Task: estimate the LDA result for GaAl2P3 (Cmc21).
Answer: cell volume 479.7 Å³ and number of atoms in the cell 24

Q: What does rev-vdW-DF2+U give for GeSnO3 (Pm-3m)?
A: The cell volume (5 atoms) is 65.75 Å³ and the volume per atom is 13.15 Å³.

Q: What does PBE give for Pd2B (#58)?
A: The cell volume is 77.46 Å³ and the number of atoms in the cell is 6.

Q: What does r2SCAN give for beta-ZnB4O7?
A: The cell volume (Z = 4) is 362.4 Å³.

Q: What does r2SCAN give for SiGe4 (#160)?
A: The cell volume (hexagonal axes) is 666.3 Å³, the number of formula units Z is 6 and the volume per atom is 22.21 Å³.

Task: estimate the r²SCAN+rVV10 result for Hg2As3I (#15).
Answer: cell volume (Z = 4) 641.3 Å³ and volume per atom 26.72 Å³

Task: estimate the PBEsol result for SnSi2O6 (C2).
Answer: cell volume (Z = 2) 254.7 Å³ and volume per atom 14.15 Å³

Task: estimate the PBE+U result for EuIr2Ga2 (#129).
Answer: cell volume 192.7 Å³, number of atoms in the cell 10 and volume per atom 19.27 Å³

Q: What does r²SCAN+rVV10 give for Zn3In2F8 (#12)?
A: The cell volume (Z = 2) is 428.2 Å³.

Task: estimate the PET-OMat-S (machine-learned potential) result for Lu2S2Te (P-3m1).
Answer: cell volume 126.6 Å³, number of formula units Z 1 and volume per atom 25.31 Å³

Q: What does r2SCAN give for SnPbGe2Si8 (#1)?
A: The cell volume is 275.1 Å³ and the number of atoms in the cell is 12.

Task: estimate the r2SCAN result for Tl2Mg10Cd4InAlSe16 (Pm).
Answer: cell volume 933.0 Å³, number of formula units Z 1 and volume per atom 27.44 Å³

Task: estimate the r²SCAN+rVV10 result for KNa2Sn2I7 (Imm2).
Answer: cell volume 979.4 Å³ and number of atoms in the cell 24

Q: What does r2SCAN give for In4P2AsSb (#8)?
A: The cell volume is 458.6 Å³, the number of formula units Z is 2 and the volume per atom is 28.66 Å³.

Task: estimate the r²SCAN+rVV10 result for NiPt2Fe (#123).
Answer: cell volume (Z = 1) 53.50 Å³ and volume per atom 13.37 Å³

Task: estimate the PBE result for ZrMoTe8 (#89).
Answer: cell volume (Z = 1) 312.2 Å³

Q: What does r²SCAN+rVV10 give for TlBiCdSe3 (R3m)?
A: The cell volume (hexagonal axes, Z = 3) is 529.4 Å³ and the volume per atom is 29.41 Å³.

Task: estimate the PET-OMAD-S (machine-learned potential) result for half-Heusler TiCoSb (F-43m).
Answer: cell volume 196.9 Å³ and number of atoms in the cell 12

Q: What does HSE06+D3 give for RaSnSeS2 (#63)?
A: The cell volume (20 atoms) is 527.8 Å³.

Task: estimate the r2SCAN result for Ag2Zn8Ga (#12).
Answer: cell volume (Z = 2) 333.6 Å³

Q: What does r²SCAN+rVV10 give for AlSiNSeF2 (Cc)?
A: The cell volume is 707.0 Å³, the number of formula units Z is 8 and the volume per atom is 14.73 Å³.

Task: estimate the PBEsol result for Cu5NiAl6 (#65).
Answer: cell volume (Z = 2) 303.9 Å³

Q: What does BEEF-vdW give for VNO5 (#129)?
A: The cell volume (14 atoms) is 160.5 Å³.

Q: What does LDA give for vacancy-ordered double perovskite Cs2PtCl6 (#225)?
A: The cell volume (Z = 4) is 955.2 Å³ and the volume per atom is 26.53 Å³.

Task: estimate the WC result for hexagonal LiO (P63/mmc).
Answer: cell volume 64.98 Å³ and number of atoms in the cell 8

Task: estimate the MS1 result for MgZnSe2 (#8).
Answer: cell volume 395.8 Å³ and number of formula units Z 4

Q: What does PBEsol give for Zr2AgZn (#123)?
A: The cell volume (4 atoms) is 73.81 Å³.

Task: estimate the PBE result for CaRuSi (#129).
Answer: cell volume (Z = 2) 121.6 Å³ and volume per atom 20.27 Å³

Task: estimate the MACE-MPA-0 (machine-learned potential) result for Hf2ZrSiO8 (Pmm2).
Answer: cell volume (12 atoms) 131.9 Å³

Q: What does r2SCAN give for FeCo2Pd (#123)?
A: The cell volume (Z = 2) is 98.64 Å³.

Q: What does r2SCAN give for KLi3B4O8 (#148)?
A: The cell volume (hexagonal axes) is 1446 Å³ and the number of formula units Z is 9.

Task: estimate the SevenNet-0 (machine-learned potential) result for CuPt-ordered Ga0.5Al0.5As.
Answer: cell volume (hexagonal axes, 12 atoms) 283.7 Å³